{"compound": "CuMnSnS4", "space_group": "Imma", "method": "r2SCAN meta-GGA", "44 component of the elastic stiffness tensor in Voigt notation [GPa]": 49.2, "55 component of the elastic stiffness tensor in Voigt notation [GPa]": 46.6, "66 component of the elastic stiffness tensor in Voigt notation [GPa]": 17.0}
{"compound": "YCuTeS", "space_group": "P2_1/c", "system": "Va_S", "method": "r²SCAN with HSE06 band edges", "remark": "further charges may be stable", "ZPL position for hole capture by a center of charge +1 [eV]": 0.61, "d_FC (hole capture, initial charge state +1) [eV]": 0.38, "average vibrational quantum for hole capture by a center of charge +1 [meV]": 14, "Huang–Rhys factor S (lower bound, hole capture, q = +1)": 27.1, "classical barrier for nonradiative hole capture in charge state +1 [eV]": 0.03}
{"compound": "Hf2Zr2C3", "space_group": "C2/m", "method": "r2SCAN meta-GGA", "modulus of rigidity [GPa]": 137, "E-modulus [GPa]": 330, "Poisson's ratio ν": 0.20, "volumetric mass density [g cm⁻³]": 9.32, "bulk modulus −V(∂P/∂V) [GPa]": 183, "universal elastic anisotropy index": 0.05}
{"compound": "amorphous B66N26C8 at 3.087 g/cm³", "method": "r²SCAN+rVV10", "remark": "a learned potential made the glass; the glass is under strong stress", "mean Z*_B [e]": 1.14, "mean Z*_C [e]": -1.91, "mean Z*_N [e]": -2.30}
{"compound": "ZrNiPt2", "space_group": "P4/mmm", "method": "r2SCAN meta-GGA", "wavelength of the reflectance dip [nm]": 530, "R at the reflectance dip [%]": 57}
{"compound": "CaNb2O6", "space_group": "Pbcn", "method": "r²SCAN + spin-orbit coupling", "spin-splitting energy ΔE (VB) [meV]": 0.00, "valence-band spin-splitting constant [eV Å]": 0.00, "magnitude of the conduction-band spin splitting [meV]": 0.00, "spin-splitting strength α in the conduction band [eV Å]": 0.00}
{"compound": "CaSc2O4", "space_group": "Pnma", "method": "r2SCAN meta-GGA", "hole effective mass m_h* harmonically averaged over directions [m_0]": 1.703}
{"compound": "AgHg2InS4(31-3) surface", "space_group": "Cm", "method": "r²SCAN+rVV10", "surface formation energy [J/m²]": 0.41}
{"compound": "La2Pt3Au4", "space_group": "Fmmm", "method": "r2SCAN meta-GGA", "La-5d N(E_F) per eV per La atom": 0.62, "La-4f N(E_F) per eV per La atom": 0.063, "Pt-5d N(E_F) per eV per Pt atom": 0.25, "Au-5d N(E_F) per eV per Au atom": 0.060}
{"compound": "SrTiNiP2", "space_group": "I-4m2", "method": "r2SCAN meta-GGA", "Sr-site V_zz [×10²¹ V/m²]": -2.89, "Sr-site field-gradient asymmetry parameter": 0.00, "Sr quadrupolar coupling magnitude [MHz]": 21.3, "highest nuclear quadrupole resonance frequency of strontium [MHz]": 3.55, "Ti-site V_zz [×10²¹ V/m²]": 3.36, "Ti-site field-gradient asymmetry parameter": 0.00}
{"compound": "alpha-Cs2MoO4", "space_group": "Pnma", "method": "r2SCAN meta-GGA", "vib. free energy (50 K) [meV atom⁻¹]": 50, "vib. free energy (100 K) [meV atom⁻¹]": 44, "vib. free energy (200 K) [meV atom⁻¹]": 20, "vib. free energy (298 K) [meV atom⁻¹]": -13, "vib. free energy (600 K) [meV atom⁻¹]": -151, "vib. free energy (1000 K) [meV atom⁻¹]": -390}
{"compound": "SrMg2(AsO4)2", "space_group": "P-1", "method": "r2SCAN meta-GGA", "rms atomic displacement of strontium per Cartesian direction at 0 K [Å]": 0.042, "rms atomic displacement of magnesium per Cartesian direction at 0 K [Å]": 0.052, "rms atomic displacement of arsenic per Cartesian direction at 0 K [Å]": 0.036, "rms atomic displacement of oxygen per Cartesian direction at 0 K [Å]": 0.059}
{"compound": "chalcopyrite ZnSnN2", "method": "DFT-LDA", "cell volume per atom [A^3/atom]": 13.2}
{"compound": "Ti6IrPd", "space_group": "I4/mmm", "method": "HSE06 hybrid DFT", "theoretical bandgap energy [eV]": 0.00}
{"compound": "Rb2PtCl6", "space_group": "Fm-3m", "system": "Pt vacancy", "method": "r²SCAN+rVV10 with HSE06 band edges", "ZPL position for hole capture by a center of charge -1 [eV]": 2.14, "d_FC (hole capture, initial charge state -1) [eV]": 0.95, "average vibrational quantum for hole capture by a center of charge -1 [meV]": 11, "Huang–Rhys factor S (lower bound, hole capture, q = -1)": 86.0, "classical barrier for nonradiative hole capture in charge state -1 [eV]": 0.37, "vertical emission energy for radiative hole capture by the -1 state [eV]": 1.18}
{"compound": "TaW3", "space_group": "Cm", "method": "r2SCAN meta-GGA", "mean Bader charge on tantalum atoms [e]": 0.69, "mean Bader charge on tungsten atoms [e]": -0.23}
{"compound": "Mg2CdTeSe2", "space_group": "Cmc21", "method": "r²SCAN+rVV10", "Te-site V_zz [×10²¹ V/m²]": -10.7, "Te-site field-gradient asymmetry parameter": 0.78, "Se-site V_zz [×10²¹ V/m²]": 7.04, "Se-site field-gradient asymmetry parameter": 0.18}
{"compound": "C36H36N2Si2", "space_group": "P-1", "method": "r²SCAN+rVV10", "hole effective mass at 3° from the b axis [m_0]": 35}
{"compound": "Zn5S3SeTe", "space_group": "Imm2", "method": "PBEsol+U", "theoretical direct gap E_g,dir [eV]": 1.230}
{"compound": "fcc Pt(100)/cubic VH2(111) stack, lattice match 4", "method": "r²SCAN+rVV10", "ideal work of separation [J/m²]": 3.43, "shortest nearest-neighbor distance across the interface [Å]": 1.72, "contact potential difference Φ(Pt) − Φ(VH2) [eV]": 1.29}
{"compound": "monoclinic ZrO2", "space_group": "P21/c", "system": "Mg on Zr's site next to a vacancy of O", "method": "HSE06 hybrid DFT", "remark": "the host may rearrange around Mg_Zr–v_O(+2); shallow levels aren't counted", "max. stable charge state [e]": 2}
{"compound": "Na2Y2NpSe6", "space_group": "C2/m", "method": "r²SCAN+rVV10", "absolute local spin moment on Np including SOC [Bohr magnetons]": 2.88}
{"compound": "Ga4SnO7", "space_group": "Pmn2_1", "system": "at 600 kelvin", "method": "r2SCAN meta-GGA", "median heat-carrier MFP [nm]": 17, "κ-weighted median phonon speed [km/s]": 2.2, "median relaxation time of heat-carrying phonons [ps]": 7.5}
{"compound": "CaAl2Te4", "space_group": "Cccm", "method": "r²SCAN+rVV10", "11 component of the elastic stiffness tensor in Voigt notation [GPa]": 83.2, "12 component of the elastic stiffness tensor in Voigt notation [GPa]": 17.1, "13 component of the elastic stiffness tensor in Voigt notation [GPa]": 16.3, "22 component of the elastic stiffness tensor in Voigt notation [GPa]": 51.9, "23 component of the elastic stiffness tensor in Voigt notation [GPa]": 14.0, "33 component of the elastic stiffness tensor in Voigt notation [GPa]": 55.2}